Computed values

Compound & Symmetry & Theory & Result \\
\hline
Ba$_{6}$BiSb$_{2}$At$_{3}$ & C2/m, No. 12 & r²SCAN+rVV10 & cell volume V (Z = 2) 1125 Å³; volume per atom 46.89 Å³ \\
NiSn$_{4}$ & Fmmm, No. 69 & PET-OMat-S (machine-learned potential) & cell volume V (Z = 4) 492.1 Å³; volume per atom 24.61 Å³ \\
TiNb$_{3}$Ru & R3m, No. 160 & PET-OMat-S (machine-learned potential) & cell volume V (hexagonal axes, 15 atoms) 254.3 Å³; volume per atom 16.95 Å³ \\
In$_{5}$PAs$_{4}$ & I$\bar{4}$m2, No. 119 & GFN1-xTB (tight binding) & cell volume V 555.4 Å³; number of atoms in the cell 20 \\
Ag$_{3}$SbSe$_{3}$ & R3c, No. 161 & DFT (PBE) & cell volume V (hexagonal axes, 42 atoms) 1090 Å³; volume per atom 25.95 Å³ \\
LiV(PO4)F & P-1 & HSE06+D3 & cell volume V 169.6 Å³; number of formula units Z 2 \\
Sr$_{2}$ZrTiO$_{6}$ & P4/mmm, No. 123 & DFT-LDA & cell volume V 127.3 Å³; number of atoms in the cell 10 \\
Mn$_{3}$Pd$_{12}$Ge & P4/mmm, No. 123 & DFT (r2SCAN) & cell volume V (Z = 1) 237.3 Å³; volume per atom 14.83 Å³ \\